Q: What does PBEsol+DMFT give for orthorhombic MoAu$_2$ (Immm, No. 71)?
A: The electronic heat capacity coefficient γ is 12.915 mJ/(mol K²).

Q: What does r²SCAN give for orthorhombic CaRu$_2$GaC (Cmcm, No. 63)?
A: The energy above hull is 19 meV/atom, the cohesive energy is 5.31 eV/atom, the states at Fermi level is 0.64 per eV per atom, the unenhanced Sommerfeld coefficient is 7.55 mJ/(mol K²) and the density is 6.81 g/cm³.

Task: estimate the r²SCAN result for tetragonal Rh$_3$SnB (P4/mbm, No. 127).
Answer: energy above hull 0.0 meV/atom, cohesive energy 5.61 eV/atom, states at Fermi level 0.17 per eV per atom, unenhanced Sommerfeld coefficient 1.95 mJ/(mol K²), density 10.46 g/cm³ and formation energy with spin-orbit coupling -0.447 eV/atom

Q: What does r2SCAN+rVV10 give for tetragonal CaSb$_2$P (P4mm, No. 99)?
A: The energy above hull is 96 meV/atom, the cohesive energy is 3.39 eV/atom, the states at Fermi level is 0.34 per eV per atom, the unenhanced Sommerfeld coefficient is 3.16 mJ/(mol K²), the density is 4.68 g/cm³ and the formation energy with spin-orbit coupling is -0.551 eV/atom.

Task: estimate the a learned potential, harmonic, on a structure that the potential relaxed and DFT didn't result for Bi4Ta2O11 (P-1).
Answer: ratio of the lowest phonon gap's upper edge to its lower (1 if there is no gap) by a learned potential 1, zero-point energy by a learned potential 55.5 meV per atom and vibrational entropy at 298 K by a learned potential 437 J/(mol K)
When Bi4Ta2O11 (phase not stated) is measured, the standard entropy is 449.6 J/(mol K) (298.15 K, low-temperature heat capacity).

Task: estimate the PBEsol+DMFT result for Ti7Fe4Co2 (C2/m) (at 12 GPa).
Answer: electronic heat capacity coefficient γ 54.57 mJ/(mol K²)

Task: estimate the r2SCAN+rVV10 result for Cs3NbSe4 (Pnma).
Answer: isochoric heat capacity (50 K) 120.0 J/(mol K), isochoric heat capacity (100 K) 160.0 J/(mol K), isochoric heat capacity (200 K) 184.8 J/(mol K), isochoric heat capacity (298 K) 192.0 J/(mol K), isochoric heat capacity (600 K) 197.6 J/(mol K) and isochoric heat capacity (1000 K) 199.2 J/(mol K)

Q: What does r²SCAN give for monoclinic Pt$_4$SiB (C2/m, No. 12)?
A: The energy above hull is 24 meV/atom, the cohesive energy is 6.10 eV/atom, the states at Fermi level is 0.13 per eV per atom, the unenhanced Sommerfeld coefficient is 1.80 mJ/(mol K²), the density is 15.98 g/cm³ and the formation energy with spin-orbit coupling is -0.472 eV/atom.